DFT results

Within r2SCAN, FeGa3Ta2 (P63/mmc) is found to have a total spin moment of 0.00 μB per formula unit. CrF6Sb (R-3) was studied in HSE03 (remark: another spin order may be lower), where its total spin moment equals 3.00 μB per formula unit. Within r2SCAN, NaRu3IrO8 (Cm) is found to have a total spin moment of 0.00 μB per formula unit. Within r2SCAN, Co4NiTh (P-6m2) is found to have a total spin moment of 5.73 μB per formula unit. ClLu2O (P-3m1) was studied in r²SCAN+rVV10, where its total spin moment equals 0.00 μB per formula unit. Within r²SCANh, VSbO4 (I41md) is found to have a total spin moment of 2.00 μB per formula unit. Within r2SCAN, Al8Cr4Tm (I4/mmm) (remark: 4f moments left out) is found to have a total spin moment of 0.00 μB per formula unit. AlPdU (P-62m) was studied in optB88-vdW+SOC (remark: another spin order may be lower), where its total spin moment equals 1.83 μB per formula unit.